DFT results

compound  space group  theory  result
LiFeSi  P21/m  r²SCAN  cell volume 81.42 Å³; number of formula units Z 2
PtAuGa₂  Pmc2₁  r²SCAN  cell volume (8 atoms) 134.0 Å³; volume per atom 16.74 Å³
PrPdHg₅  P4/mmm  r²SCAN  cell volume (7 atoms) 169.7 Å³
SrRhSn  P4/nmm  SevenNet-l3i5 (machine-learned potential)  cell volume 163.6 Å³; number of formula units Z 2
wurtzite BP  P6₃mc  GGA-PBEsol  cell volume 46.17 Å³; number of atoms in the cell 4; volume per atom 11.54 Å³
monazite EuPO₄  -  BEEF-vdW  cell volume (Z = 4) 305.5 Å³
ThP2O7  Cmcm  r²SCAN  cell volume 722.4 Å³; number of atoms in the cell 40
BiSeI  Cmc2₁  r2SCAN+D3(BJ)  cell volume 418.1 Å³; number of formula units Z 4
Pb3HfZrO7  I4mm  GGA-PBEsol  cell volume (24 atoms) 359.3 Å³
Ga2Se5  C2/m  r2SCAN+D4  cell volume (14 atoms) 351.7 Å³
ordered Si₀.₁₂₅Ge₀.₈₇₅  I4̄2m  r²SCAN  cell volume 359.1 Å³; number of atoms in the cell 16; volume per atom 22.44 Å³
LiAt  F-43m  r2SCAN+rVV10  cell volume (8 atoms) 282.6 Å³